According to r²SCAN, Hf4YN6 (Cmcm) has an absorption cross section per particle volume (C_abs/V) for a small sphere immersed in water, 400 to 700 nm of 2.9 μm²/μm³ and an absorption cross section per particle volume (C_abs/V) for a small sphere immersed in water, 700 to 1350 nm of 18 μm²/μm³.
At the r²SCAN level, AlNiCoSc (F-43m) shows an absorption cross section per particle volume (C_abs/V) for a small sphere immersed in water, 400 to 700 nm of 18 μm²/μm³ and an absorption cross section per particle volume (C_abs/V) for a small sphere immersed in water, 700 to 1350 nm of 6.0 μm²/μm³.
According to r2SCAN+rVV10, Si2Te (Cmcm) has an absorption cross section per particle volume (C_abs/V) for a small sphere immersed in water, 400 to 700 nm of 3.2 μm²/μm³ and an absorption cross section per particle volume (C_abs/V) for a small sphere immersed in water, 700 to 1350 nm of 1.2 μm²/μm³.
According to r²SCAN, GaAu4Mg2Y (R-3m) has an absorption cross section per particle volume (C_abs/V) for a small sphere immersed in water, 400 to 700 nm of 14 μm²/μm³ and an absorption cross section per particle volume (C_abs/V) for a small sphere immersed in water, 700 to 1350 nm of 4.0 μm²/μm³.
According to r²SCAN, Sn3RhMg (C2/m) has an absorption cross section per particle volume (C_abs/V) for a small sphere immersed in water, 400 to 700 nm of 12 μm²/μm³ and an absorption cross section per particle volume (C_abs/V) for a small sphere immersed in water, 700 to 1350 nm of 4.1 μm²/μm³.
According to r²SCAN, NbHfSc2N4 (P2/m) has an absorption cross section per particle volume (C_abs/V) for a small sphere immersed in water, 400 to 700 nm of 43 μm²/μm³ and an absorption cross section per particle volume (C_abs/V) for a small sphere immersed in water, 700 to 1350 nm of 4.1 μm²/μm³.
At the r²SCAN level, ScPtSi2 (Cmcm) shows an absorption cross section per particle volume (C_abs/V) for a small sphere immersed in water, 400 to 700 nm of 16 μm²/μm³ and an absorption cross section per particle volume (C_abs/V) for a small sphere immersed in water, 700 to 1350 nm of 6.4 μm²/μm³.
According to r²SCAN, Ga2CaSr2 (R-3m) has an absorption cross section per particle volume (C_abs/V) for a small sphere immersed in water, 400 to 700 nm of 21 μm²/μm³ and an absorption cross section per particle volume (C_abs/V) for a small sphere immersed in water, 700 to 1350 nm of 5.1 μm²/μm³.